We ran r2SCAN meta-GGA on Ra₂LaTaO₆ (space group R3̄m) and found that its ρ is 7.95 g/cm^3, its E_hull (compound itself excluded from the hull) is 134 meV atom⁻¹ and its E_coh per atom is 6.37 eV atom⁻¹.
We ran r2SCAN meta-GGA on Zn₂Al (space group Cmmm) and found that its ρ is 5.81 g/cm^3, its E_hull (compound itself excluded from the hull) is 42 meV atom⁻¹, its E_coh per atom is 2.13 eV atom⁻¹ and its total density of states (TDOS) at E_F is 0.28 per eV per atom.
We ran r2SCAN meta-GGA on L12 Pt3Ga (space group Pm-3m) and found that its ρ is 18.22 g/cm^3, its E_hull (compound itself excluded from the hull) is 20 meV atom⁻¹, its E_coh per atom is 5.43 eV atom⁻¹ and its total density of states (TDOS) at E_F is 0.68 per eV per atom.
When NaBO₂ (space group P2₁/c) is calculated with r2SCAN+rVV10, the ρ is 2.71 g/cm^3, the E_hull (compound itself excluded from the hull) is 38 meV atom⁻¹ and the E_coh per atom is 5.71 eV atom⁻¹. When NaBO2 (phase not stated) is measured, the density is 2.46 g/cm³ (298 K, hexagonal crystals).
When PtAl₂Br₈ (space group C2/m) is calculated with r2SCAN+rVV10, the ρ is 4.28 g/cm^3, the E_hull (compound itself excluded from the hull) is 33 meV atom⁻¹ and the E_coh per atom is 3.27 eV atom⁻¹.
We ran DFT (PBE) on LaNi₂O₄ (space group I4₁/a) and found that its ρ is 6.40 g/cm^3, its E_hull (compound itself excluded from the hull) is -12 meV atom⁻¹, its E_coh per atom is 5.53 eV atom⁻¹ and its total density of states (TDOS) at E_F is 0.62 per eV per atom.
We ran r2SCAN+U on Tl₂MnF₆ (space group Fm3̄m) and found that its ρ is 6.27 g/cm^3.
When IrSbI (space group P21/c) is calculated with r2SCAN meta-GGA, the ρ is 10.38 g/cm^3, the E_hull (compound itself excluded from the hull) is 355 meV atom⁻¹, the E_coh per atom is 3.60 eV atom⁻¹ and the total density of states (TDOS) at E_F is 0.41 per eV per atom.
When NbAsS2 (space group R-3m) is calculated with r2SCAN meta-GGA, the ρ is 4.39 g/cm^3, the E_coh per atom is 4.70 eV atom⁻¹ and the total density of states (TDOS) at E_F is 0.27 per eV per atom.
We ran r2SCAN meta-GGA on W₄CrSi₂B (space group I4/mcm) and found that its ρ is 13.71 g/cm^3, its E_hull (compound itself excluded from the hull) is 34 meV atom⁻¹, its E_coh per atom is 6.56 eV atom⁻¹ and its total density of states (TDOS) at E_F is 0.48 per eV per atom.
When orthorhombic CsPbCl3 (space group Pnma) is calculated with r2SCAN+rVV10, the ρ is 4.29 g/cm^3, the E_hull (compound itself excluded from the hull) is 10 meV atom⁻¹ and the E_coh per atom is 3.39 eV atom⁻¹. When CsPbCl3 (Pnma) is measured, the density is 4.24 g/cm³ (orthorhombic, 298 K).
When Na₂CaBr₄ (space group Cmmm) is calculated with DFT (PBE), the ρ is 3.01 g/cm^3, the E_hull (compound itself excluded from the hull) is -3 meV atom⁻¹ and the E_coh per atom is 3.16 eV atom⁻¹.
We ran r2SCAN+U on Mn₉O₁₀ (space group P2) and found that its ρ is 4.23 g/cm^3 and its E_hull (compound itself excluded from the hull) is 147 meV atom⁻¹.
When Na3Sc2V3O12 (space group Ia-3d) is calculated with r2SCAN meta-GGA, the ρ is 3.37 g/cm^3, the E_hull (compound itself excluded from the hull) is -47 meV atom⁻¹ and the E_coh per atom is 5.86 eV atom⁻¹.
When Ni₅SiO₈ (space group P3̄1m) is calculated with r2SCAN+U, the ρ is 5.08 g/cm^3 and the total density of states (TDOS) at E_F is 0.292 per eV per atom.
When Rb2PdTeO5 (space group P21/m) is calculated with DFT (PBE), the ρ is 3.94 g/cm^3, the E_hull (compound itself excluded from the hull) is -24 meV atom⁻¹ and the E_coh per atom is 3.78 eV atom⁻¹.